r2SCAN meta-GGA gives ScCrAl5 in P4/mmm an E_hull of 109 meV atom⁻¹, a cohesive energy Ec of 3.89 eV per atom, a total density of states (TDOS) at EF of 0.37 per eV per atom, a Sommerfeld parameter γ from the bare DOS at EF of 6.16 mJ/(mol K²) and a volumetric mass density of 3.16 g/cm3.

r2SCAN meta-GGA gives IrCo₂Y₂B₆ in Cmmm an E_hull of 31 meV atom⁻¹, a cohesive energy Ec of 6.24 eV per atom, a total density of states (TDOS) at EF of 0.38 per eV per atom, a Sommerfeld parameter γ from the bare DOS at EF of 9.9 mJ/(mol K²), a volumetric mass density of 7.72 g/cm3 and a SOC-corrected formation energy of -0.606 eV per atom.

PBEsol+DMFT predicts that NbTa₃Y₂Ge₄ in C222 has an electronic heat capacity coefficient of 8.61 mJ/(mol K²).

r2SCAN+rVV10 gives In3SeF7 in P3m1 a constant-volume heat capacity at 50 K of 68 J/(mol K), a constant-volume heat capacity at 100 K of 132 J/(mol K), a constant-volume heat capacity at 200 K of 209 J/(mol K), a constant-volume heat capacity at 298 K of 240 J/(mol K), a constant-volume heat capacity at 600 K of 265 J/(mol K) and a constant-volume heat capacity at 1000 K of 271 J/(mol K).

r2SCAN+U+rVV10 gives Ni(H2PO4)2·2H2O in P21/c a vibrational contribution to the entropy at 50 K of 19 J/(mol K), a vibrational contribution to the entropy at 100 K of 65 J/(mol K), a vibrational contribution to the entropy at 200 K of 164 J/(mol K), a vibrational contribution to the entropy at 298 K of 252 J/(mol K), a vibrational contribution to the entropy at 600 K of 470 J/(mol K) and a vibrational contribution to the entropy at 1000 K of 676 J/(mol K).

PBEsol+DMFT gives Ru₂Co₃Ir₄ in Imm2 an electronic heat capacity coefficient of 29.313 mJ/(mol K²).

r2SCAN+rVV10 gives La₃Se₂S in P3̄m1 an E_hull of 3 meV atom⁻¹, a cohesive energy Ec of 5.86 eV per atom, a total density of states (TDOS) at EF of 0.60 per eV per atom, a Sommerfeld parameter γ from the bare DOS at EF of 8.52 mJ/(mol K²) and a volumetric mass density of 6.19 g/cm3.

PBEsol+DMFT predicts that CoCuAg in I4mm (at 8 GPa) has an electronic heat capacity coefficient of 64.74 mJ/(mol K²).

PBEsol+DMFT gives TiCsSe₂ in C2/c (-3% equibiaxial strain in (100)) an electronic heat capacity coefficient of 20.708 mJ/(mol K²).

PBEsol+DMFT predicts that Mo₂V₃TiHf in C2/m has an electronic heat capacity coefficient of 29.708 mJ/(mol K²).

r2SCAN+U+rVV10 predicts that Tl₂Ni(H₂P₂O₇)₂·2H₂O in P1̄ has a vibrational contribution to the entropy at 50 K of 81 J/(mol K), a vibrational contribution to the entropy at 100 K of 186 J/(mol K), a vibrational contribution to the entropy at 200 K of 366 J/(mol K), a vibrational contribution to the entropy at 298 K of 518 J/(mol K), a vibrational contribution to the entropy at 600 K of 874 J/(mol K) and a vibrational contribution to the entropy at 1000 K of 1197 J/(mol K).

r2SCAN, harmonic gives Cu₂TlSbS₄ in Ama2 (element: Tl) an upper-to-lower edge frequency ratio of the lowest phonon band gap (r2SCAN, 1 if no gap) of 1.12, a r2SCAN-calculated energy of zero-point motion of 29.7 meV atom⁻¹, a lattice vibrational entropy (r2SCAN, T = 298 K) of 309.6 J/(mol K), a thallium phonon band centre ωav (r2SCAN) of 40 cm⁻¹, a ⟨F⟩_Tl (r²SCAN) of 23 N/m and a one-dimensional root-mean-square displacement of thallium at 0 K from r2SCAN of 0.048 Å.

r2SCAN meta-GGA predicts that Li4Au2ZnSn in P-4m2 has an E_hull of 4 meV atom⁻¹, a cohesive energy Ec of 2.73 eV per atom, a total density of states (TDOS) at EF of 0.30 per eV per atom, a Sommerfeld parameter γ from the bare DOS at EF of 5.60 mJ/(mol K²), a volumetric mass density of 7.94 g/cm3 and a SOC-corrected formation energy of -0.502 eV per atom.

r2SCAN meta-GGA predicts that L10 IrMn has a vibrational contribution to the entropy at 50 K of 4.4 J/(mol K), a vibrational contribution to the entropy at 100 K of 18.4 J/(mol K), a vibrational contribution to the entropy at 200 K of 44.2 J/(mol K), a vibrational contribution to the entropy at 298 K of 62.2 J/(mol K), a vibrational contribution to the entropy at 600 K of 95.8 J/(mol K) and a vibrational contribution to the entropy at 1000 K of 121.0 J/(mol K).

DFT (PBEsol) predicts that In3As2Sb in I-4m2 has a minimum optical phonon frequency ω_min at the Γ point (imaginary modes negative) of 39.02 cm⁻¹, an average linear CTE at 300 K of 5.218 ppm/K, a Gruneisen gamma at 300 K of 0.603, a CP(T = 300 K) of 144.06 J/(mol K) and an entropy (298.15 K) of 246.66 J/(mol K).

PBEsol+DMFT predicts that the (100) surface of ZrPd3 in I4/mmm (5.9 Å film) has an electronic heat capacity coefficient of 5.456 mJ/(mol K²).